Computed values

Crystal & Space group & Case & Method & Remark & Result \\
\hline
TlNiInI6 & P-1, no. 2 & - & r2SCAN+U & - & maximum on-site magnetic moment 1.52 μB; saturation magnetisation μ_0M_s 0.00 T; energy by which FM order is favored over the best competing order -1 meV per magnetic atom \\
CuAl2AsSe2 & I-4m2, no. 119 & electrons & r2SCAN + SOC & - & thermopower at 300 K for a doping level of 1e+18 cm⁻³ -306 μV K⁻¹; thermopower at 300 K for a doping level of 1e+19 cm⁻³ -134 μV K⁻¹; thermopower at 300 K for a doping level of 1e+20 cm⁻³ -54 μV K⁻¹ \\
Mg2RhB6 & Pbam, no. 55 & - & r²SCAN & - & EFG V_zz (Rh) 3.54 ×10²¹ V/m²; asymmetry parameter of the electric field gradient at Rh 0.63 \\
CuInSnS4 & Imma & electrons & r2SCAN + SOC & The undoped crystal's own electrons and holes change the coefficient by 10 μV/K or more up to 10¹⁸ per cm³ at 600 K and up to 10¹⁹ at 900 K, and the second set's often at heavier doping and lower temperature too. Those values hang on the gap, and on giving electrons and holes the same relaxation time. r2SCAN usually makes a gap too narrow. HSE06 gives these bands a gap of 1.32 eV & thermopower at 600 K for a doping level of 1e+18 cm⁻³ -535 μV K⁻¹; thermopower at 600 K for a doping level of 1e+19 cm⁻³ -367 μV K⁻¹; thermopower at 600 K for a doping level of 1e+20 cm⁻³ -187 μV K⁻¹; thermopower at 600 K for a doping level of 1e+21 cm⁻³ -53 μV K⁻¹ \\
Hf3TaRh2 & P4/mmm & (110) surface, 4.6 Å film & PBEsol+DMFT & - & maximum long-time d-shell magnetic moment in the paramagnetic phase 0.041 μB; largest instantaneous d-shell magnetic moment 1.235 μB; quasiparticle mass renormalization 1.013 \\
AcScPuO6 & P-31c, no. 163 & - & HSE & - & theoretical minimum direct band gap 2.68 eV \\
BaY2PdO5 & P4/mbm & - & r²SCAN & - & E_hull 5 meV/atom; E_coh per atom 6.13 eV atom⁻¹; ρ 6.68 g/cm^3 \\
CdIn4P4Se & R3m, no. 160 & vanadium substituting for indium, site 3a at 0 0 0.8 & r2SCAN+rVV10 with HSE06 band edges & - & (+/0) defect level above the top of the valence band 0.08 eV; (+/0) defect level below the bottom of the conduction band 1.17 eV \\